{"compound": "Ga8P5Bi2Sb", "space_group": "R3m", "method": "DFT (PBEsol)", "unit cell volume (hexagonal axes) [Å³]": 1140, "number of formula units Z": 3}
{"compound": "InAuCuSb", "space_group": "P3m1", "method": "PW91", "cell volume V [Å³]": 85.63, "number of formula units Z": 1}
{"compound": "BiSbB3N3", "space_group": "P3", "method": "rev-vdW-DF2", "volume of the conventional unit cell (8 atoms) [Å³]": 143.2, "volume per atom [Å³]": 17.90}
{"compound": "CaAl2Si2-type BaMg2As2", "method": "r2SCAN meta-GGA", "unit-cell volume (5 atoms) [Å³]": 135.2}
{"compound": "ZrAg4As3", "space_group": "I4/mmm", "method": "r2SCAN+rVV10", "unit-cell volume (Z = 2) [Å³]": 316.0, "volume per atom [Å³]": 19.75}
{"compound": "Mg(BrO3)2", "space_group": "P21/c", "method": "r2SCAN meta-GGA", "unit-cell volume (18 atoms) [Å³]": 264.2, "volume per atom [Å³]": 14.68}
{"compound": "ZnFeO3", "space_group": "R3", "method": "r2SCAN+U", "volume of the unit cell (hexagonal axes) [Å³]": 299.7, "number of atoms in the cell": 30}
{"compound": "NaAuC2", "space_group": "C2/m", "method": "MACE-MPA-0 (machine-learned potential)", "volume of the conventional unit cell (Z = 2) [Å³]": 147.0}
{"compound": "CdI2-type HfSe2", "method": "vdW-DF-cx", "cell volume (Z = 1) [Å³]": 73.08}
{"compound": "D023 ZrAl3", "method": "optB88-vdW", "unit-cell volume [Å³]": 279.8, "number of formula units Z": 4}
{"compound": "9R-BaRuO3", "space_group": "R-3m", "method": "DFT-LDA", "unit cell volume (hexagonal axes, Z = 9) [Å³]": 588.6, "volume per atom [Å³]": 13.08}
{"compound": "Mo3WSe8", "space_group": "R3m", "method": "GFN1-xTB (tight binding)", "remark": "doubtful: it relaxed to a cell whose proportions differ from the given one's by over 8%", "conventional cell volume (hexagonal axes) [Å³]": 706.3, "number of formula units Z": 3}
{"compound": "Ag7Cd4ZnSi4S16", "space_group": "P1", "method": "r2SCANh", "unit cell volume (32 atoms) [Å³]": 711.7}
{"compound": "InIr2Te4", "space_group": "C2/m", "method": "r2SCAN+rVV10", "unit cell volume (Z = 2) [Å³]": 393.7}
{"compound": "La3AgO6", "space_group": "P2/m", "method": "HSEsol", "cell volume [Å³]": 149.6, "number of atoms in the cell": 10}
{"compound": "EuLu2O4", "space_group": "Pnma", "method": "PBE+U", "unit cell volume [Å³]": 392.0, "number of formula units Z": 4}
{"compound": "In2B4AsPSb4", "space_group": "Cm", "method": "r2SCAN meta-GGA", "volume of the unit cell [Å³]": 502.3, "number of formula units Z": 2}
{"compound": "Mg6Cu2Ag", "space_group": "Immm", "method": "r2SCAN meta-GGA", "conventional cell volume [Å³]": 671.4, "number of atoms in the cell": 36}
{"compound": "Al5CuNi4", "space_group": "C2/m", "method": "DFT (PBEsol)", "unit cell volume (Z = 2) [Å³]": 256.4}
{"compound": "Hf4NiGa", "space_group": "P4/mcc", "method": "DFT (PBEsol)", "unit cell volume (Z = 2) [Å³]": 219.1, "volume per atom [Å³]": 18.26}
{"compound": "Cu3V2F12", "space_group": "P-1", "method": "r2SCAN+U", "cell volume (17 atoms) [Å³]": 199.1}
{"compound": "Li2YScSe4", "space_group": "P2/m", "method": "PET-OMat-S (machine-learned potential)", "volume of the conventional unit cell [Å³]": 176.5, "number of formula units Z": 1}
{"compound": "In4LaY", "space_group": "F-43m", "method": "WC", "unit cell volume [Å³]": 614.4, "number of formula units Z": 4, "volume per atom [Å³]": 25.60}
{"compound": "LiTlHgTe2", "space_group": "C2/m", "method": "r2SCAN meta-GGA", "unit cell volume [Å³]": 632.3, "number of atoms in the cell": 20}
{"compound": "Hf3ZrN4", "space_group": "R-3m", "method": "r2SCAN meta-GGA", "cell volume V (hexagonal axes) [Å³]": 281.0, "number of atoms in the cell": 24}
{"compound": "Ba2SnTiO6", "space_group": "Fm-3m", "method": "r2SCAN meta-GGA", "unit cell volume (Z = 4) [Å³]": 540.9}
{"compound": "Ni2Se", "space_group": "Cmcm", "method": "r2SCAN+rVV10", "cell volume [Å³]": 182.8, "number of formula units Z": 4}
{"compound": "NiAu", "space_group": "P4/nmm", "method": "r2SCAN meta-GGA", "cell volume V (Z = 2) [Å³]": 56.36}
{"compound": "D024 TiNi3", "method": "r2SCAN meta-GGA", "volume of the conventional unit cell (Z = 4) [Å³]": 181.9, "volume per atom [Å³]": 11.37}
{"compound": "Ga2AlP2As", "space_group": "I-4m2", "method": "DFT (PBEsol)", "cell volume V [Å³]": 252.4, "number of formula units Z": 2}
{"compound": "PdPtPI", "space_group": "P3m1", "method": "DFT (PBE)", "unit cell volume (4 atoms) [Å³]": 81.33, "volume per atom [Å³]": 20.33}
{"compound": "C34H26O4", "space_group": "P-1", "method": "r2SCAN+rVV10", "cell volume V [Å³]": 581.1, "number of formula units Z": 1, "volume per atom [Å³]": 9.080}